According to DFT (r2SCAN), Sn4Li5Na2 in R-3m has a states at the Fermi level per eV per atom of its element (Sn 5s) of 0.048 and a states at the Fermi level per eV per atom of its element (Sn 5p) of 0.43.
According to DFT (r2SCAN), Ga3Zn2Mg8 in Cmmm has a states at the Fermi level per eV per atom of its element (Zn 3d) of 0.003, a states at the Fermi level per eV per atom of its element (Ga 4s) of 0.099 and a states at the Fermi level per eV per atom of its element (Ga 4p) of 0.57.
According to DFT (r2SCAN), Pt3Rh2Co in P2_1/m has a states at the Fermi level per eV per atom of its element (Co 3d) of 0.68, a states at the Fermi level per eV per atom of its element (Rh 4d) of 1.21 and a states at the Fermi level per eV per atom of its element (Pt 5d) of 0.69.
At the DFT (r2SCAN) level, Pb2Zr6O in P4/mnc shows a states at the Fermi level per eV per atom of its element (Zr 4d) of 0.72, a states at the Fermi level per eV per atom of its element (Pb 6s) of 0.012, a states at the Fermi level per eV per atom of its element (Pb 6p) of 0.13 and a states at the Fermi level per eV per atom of its element (O 2p) of 0.073.
According to DFT (r2SCAN), Al9Pt3Sc2 in C2/c has a states at the Fermi level per eV per atom of its element (Sc 3d) of 0.92, a states at the Fermi level per eV per atom of its element (Pt 5d) of 0.13 and a states at the Fermi level per eV per atom of its element (Al 3p) of 0.11.
At the DFT (r2SCAN) level, RhMg2Ge2 in P4/mbm shows a states at the Fermi level per eV per atom of its element (Rh 4d) of 0.35, a states at the Fermi level per eV per atom of its element (Ge 4s) of 0.005 and a states at the Fermi level per eV per atom of its element (Ge 4p) of 0.22.
At the DFT (r2SCAN) level, InAu3Ca3 in Pnma shows a states at the Fermi level per eV per atom of its element (Ca 3d) of 0.34, a states at the Fermi level per eV per atom of its element (Au 5d) of 0.046, a states at the Fermi level per eV per atom of its element (In 5s) of 0.049 and a states at the Fermi level per eV per atom of its element (In 5p) of 0.78.
According to r²SCAN+rVV10, ZrMnSe4 in P2/m has a states at the Fermi level per eV per atom of its element (Mn 3d) of 0.080, a states at the Fermi level per eV per atom of its element (Zr 4d) of 0.050 and a states at the Fermi level per eV per atom of its element (Se 4p) of 0.046.
According to DFT (r2SCAN), GaCuHf2 in Amm2 has a states at the Fermi level per eV per atom of its element (Hf 5d) of 1.12, a states at the Fermi level per eV per atom of its element (Cu 3d) of 0.19, a states at the Fermi level per eV per atom of its element (Ga 4s) of 0.021 and a states at the Fermi level per eV per atom of its element (Ga 4p) of 0.27.
According to DFT (r2SCAN), Au2Mn in Pnma has a states at the Fermi level per eV per atom of its element (Mn 3d) of 0.32 and a states at the Fermi level per eV per atom of its element (Au 5d) of 0.076.
According to DFT (r2SCAN), MgCuAl4 in Cmcm has a states at the Fermi level per eV per atom of its element (Cu 3d) of 0.067 and a states at the Fermi level per eV per atom of its element (Al 3p) of 0.26.
At the DFT (r2SCAN) level, CuPt2Ni5 in I4/mmm shows a states at the Fermi level per eV per atom of its element (Ni 3d) of 1.29, a states at the Fermi level per eV per atom of its element (Pt 5d) of 0.80 and a states at the Fermi level per eV per atom of its element (Cu 3d) of 0.27.
According to DFT (r2SCAN), Au2Pd2Sr3Si4 in Immm has a states at the Fermi level per eV per atom of its element (Sr 4d) of 0.52, a states at the Fermi level per eV per atom of its element (Pd 4d) of 0.31, a states at the Fermi level per eV per atom of its element (Au 5d) of 0.090 and a states at the Fermi level per eV per atom of its element (Si 3p) of 0.55.
According to DFT (r2SCAN), Ir2Ca3Si3 in Pnma has a states at the Fermi level per eV per atom of its element (Ca 3d) of 0.40, a states at the Fermi level per eV per atom of its element (Ir 5d) of 0.48 and a states at the Fermi level per eV per atom of its element (Si 3p) of 0.53.
At the DFT (r2SCAN) level, PtNiFeTa in Pmmm shows a states at the Fermi level per eV per atom of its element (Ta 5d) of 0.74, a states at the Fermi level per eV per atom of its element (Fe 3d) of 1.02, a states at the Fermi level per eV per atom of its element (Ni 3d) of 0.49 and a states at the Fermi level per eV per atom of its element (Pt 5d) of 0.28.
At the DFT (r2SCAN) level, InCoSc4 in Immm shows a states at the Fermi level per eV per atom of its element (Sc 3d) of 0.35, a states at the Fermi level per eV per atom of its element (Co 3d) of 0.12, a states at the Fermi level per eV per atom of its element (In 5s) of 0.007 and a states at the Fermi level per eV per atom of its element (In 5p) of 0.24.
According to r²SCAN+U, NbFeEuCaO6 in F-43m has a states at the Fermi level per eV per atom of its element (Ca 3d) of 0.001, a states at the Fermi level per eV per atom of its element (Eu 5d) of 0.002, a states at the Fermi level per eV per atom of its element (Eu 4f) of 1.31, a states at the Fermi level per eV per atom of its element (Fe 3d) of 0.041, a states at the Fermi level per eV per atom of its element (Nb 4d) of 0.019 and a states at the Fermi level per eV per atom of its element (O 2p) of 0.004.
At the DFT (r2SCAN) level, RhMnZr2 in Fm-3m shows a states at the Fermi level per eV per atom of its element (Zr 4d) of 0.90, a states at the Fermi level per eV per atom of its element (Mn 3d) of 1.47 and a states at the Fermi level per eV per atom of its element (Rh 4d) of 0.43.
At the DFT (r2SCAN) level, Mg3Ag12Al in P4/mmm shows a states at the Fermi level per eV per atom of its element (Ag 4d) of 0.039 and a states at the Fermi level per eV per atom of its element (Al 3p) of 0.60.
At the DFT (r2SCAN) level, TiHf5N5 in C2/m shows a states at the Fermi level per eV per atom of its element (Hf 5d) of 0.44, a states at the Fermi level per eV per atom of its element (Ti 3d) of 0.93 and a states at the Fermi level per eV per atom of its element (N 2p) of 0.093.
At the DFT (r2SCAN) level, Al2Ag8Mg in C2/m shows a states at the Fermi level per eV per atom of its element (Ag 4d) of 0.040 and a states at the Fermi level per eV per atom of its element (Al 3p) of 0.46.
According to DFT (r2SCAN), IrZr in P2_1/m has a states at the Fermi level per eV per atom of its element (Zr 4d) of 0.60 and a states at the Fermi level per eV per atom of its element (Ir 5d) of 0.23.
According to DFT (r2SCAN), TiV8W3 in P3m1 has a states at the Fermi level per eV per atom of its element (Ti 3d) of 0.28, a states at the Fermi level per eV per atom of its element (V 3d) of 0.56 and a states at the Fermi level per eV per atom of its element (W 5d) of 0.24.
At the DFT (r2SCAN) level, Sr5Mg24 in I-43m shows a states at the Fermi level per eV per atom of its element (Sr 4d) of 1.33.